Calculated properties

compound; symmetry; theory; remark; result
Cs4I5In; R-3m; r²SCAN+rVV10; -; "unit cell volume (hexagonal axes) 1337 Å³; number of atoms in the cell 30"
Bi3IO2S2; I4mm; r²SCAN+D4; -; "conventional cell volume (Z = 2) 367.4 Å³; volume per atom 22.96 Å³"
C4HfSi4Sn; R3m; rev-vdW-DF2; -; unit cell volume (hexagonal axes, Z = 3) 394.7 Å³
InAl2As2Sb; Cm; DFT-PBEsol; doubtful: it relaxed to a cell whose proportions differ from the given one's by over 8%; "volume of the unit cell 317.4 Å³; number of formula units Z 2"
PtGaSn; P4/nmm; r²SCAN+rVV10; -; "unit-cell volume 118.3 Å³; number of atoms in the cell 6; volume per atom 19.72 Å³"
Hf5Sn4; P63/mcm; r²SCAN+rVV10; -; "unit-cell volume 383.9 Å³; number of atoms in the cell 18"
Cd2Rb2S4Sr; C2/m; DFT-r2SCAN; -; unit cell volume (Z = 2) 521.5 Å³
HfO2; C2/m; DFT-r2SCAN; -; "volume of the unit cell (24 atoms) 343.6 Å³; volume per atom 14.32 Å³"
In3Pd4SbSn2; P3m1; DFT-PBEsol; -; "volume of the conventional unit cell 208.9 Å³; number of formula units Z 1; volume per atom 20.89 Å³"
ScCu2InO4; P-3m1; DFT (LDA); -; "cell volume 102.5 Å³; number of formula units Z 1"
AlTa2V3; P4/mmm; TM; -; "conventional cell volume 90.82 Å³; number of formula units Z 1; volume per atom 15.14 Å³"
BaO6SrTiZr; F-43m; DFT-PBEsol; -; "unit cell volume 529.4 Å³; number of formula units Z 4"